[PBEsol+DMFT] MgNi2Al in P4/mmm: γ = 5.700 mJ/(mol K²)
[PBEsol+DMFT] hexagonal titanium(II) sulfide (TiS) in #187: γ = 0.836 mJ/(mol K²)
[PBEsol+DMFT] cubic Co1 Ga1 Hf1 Rh1 in #216, +1.2% shear strain between [110] and [001]: γ = 21.056 mJ/(mol K²)
[PBEsol+DMFT] PtPd in I41/amd: γ = 10.430 mJ/(mol K²)
[PBEsol+DMFT] cubic ordered NiSi1.5Ge0.5 in #224: γ = 2.100 mJ/(mol K²)
[PBEsol+DMFT] orthorhombic Co1 Ni1 Sn1 in #63: γ = 14.172 mJ/(mol K²)
[PBEsol+DMFT] tetragonal Co1 Ge2 V1 in #129: γ = 10.196 mJ/(mol K²)
[PBEsol+DMFT] orthorhombic Ni5 V1 in #65: γ = 19.302 mJ/(mol K²)
[PBEsol+DMFT] Mo2CrRuN4 in P3m1, P3m1 order with 9% unlike pairs: γ = 19.704 mJ/(mol K²)
[PBEsol+DMFT] NiRh2S4 in Fd-3m: γ = 10.717 mJ/(mol K²)
[PBEsol+DMFT] orthorhombic Co1 Cu1 S2 Y4 in #38, -3% biaxial strain in the (001) plane: γ = 15.576 mJ/(mol K²)
[PBEsol+DMFT] PtV2S6 in C2/m, sheet, 2 layers: γ = 4.752 mJ/(mol K²)
[PBEsol+DMFT] IrRh8 in I4/mmm, (001) surface, 5.7 Å film: γ = 38.043 mJ/(mol K²)
[PBEsol+DMFT] monoclinic Co7 Ti2 in #12: γ = 94.23 mJ/(mol K²)
[PBEsol+DMFT] orthorhombic gersdorffite (nickel sulfarsenide) (NiAsS): γ = 5.805 mJ/(mol K²)
[PBEsol+DMFT] tetragonal Au1 Co2 Hf1 in #123: γ = 25.516 mJ/(mol K²)
[PBEsol+DMFT] monoclinic Nb1 Ni3 Pt6 Sc2 in #12: γ = 15.67 mJ/(mol K²)
[PBEsol+DMFT] hexagonal Ag3 Co2 Sc3 in #189: γ = 13.232 mJ/(mol K²)
[PBEsol+DMFT] orthorhombic Ir1 Mn1 in #51 (remark: not the ground state): γ = 6.296 mJ/(mol K²)
[PBEsol+DMFT] tetragonal ordered Zr0.5Ti0.5Al in #123: γ = 4.932 mJ/(mol K²)
[PBEsol+DMFT] Br1 Cu1 O2, (11-20)-cut slab, about 9 Å thick (on the ordered crystal's own axes), with Ni for the outermost Cu: γ = 23.432 mJ/(mol K²)
[PBEsol+DMFT] tetragonal Cr7 Pb1 in #139: γ = 36.816 mJ/(mol K²)
[PBEsol+DMFT] tetragonal Ag1 Co2 Hf1 in #123: γ = 32.388 mJ/(mol K²)
[PBEsol+DMFT] rhombohedral Ag1 Rh1 Se2 in #166: γ = 0.640 mJ/(mol K²)
[PBEsol+DMFT] Ba2Cu2SO3 in Fmmm: γ = 5.864 mJ/(mol K²)
[PBEsol+DMFT] trigonal In1 Ni2 Pd1 Sb1 in #156, at 10 GPa: γ = 6.950 mJ/(mol K²)
[PBEsol+DMFT] SnNi3S4 in P-43m: γ = 30.328 mJ/(mol K²)
[PBEsol+DMFT] hexagonal Co5 Cu2 Ru1 in #187, +2.25% shear strain between [11-20] and [0001]: γ = 82.32 mJ/(mol K²)
[PBEsol+DMFT] monoclinic Ni1 P1 S1(100) surface in #14, 11.0 Å film: γ = 6.978 mJ/(mol K²)
[PBEsol+DMFT] rhombohedral Ni1 Pd3 Sb6 Sn2 in #148: γ = 8.51 mJ/(mol K²)
[PBEsol+DMFT] VS in P-6m2: γ = 5.546 mJ/(mol K²)
[PBEsol+DMFT] cubic Co1 Mg1 Ru1 Zr1 in #216: γ = 8.684 mJ/(mol K²)